First-principles data

We ran r²SCAN+rVV10 on monoclinic C12H8CdN4O2 (P21/c, monoclinic) and found that its effective mass of electrons is 6.00 m₀. When rocksalt AlN (+0.75% uniaxial strain along [001]) is calculated with rVV10, the effective mass of electrons is 0.38 m₀. We ran r²SCAN+rVV10 on K5AgSb2 (R-3m) and found that its effective mass of electrons is 0.22 m₀. When Y12Ge5S28 (P1) is calculated with r2SCAN, the effective mass of electrons is 2.70 m₀.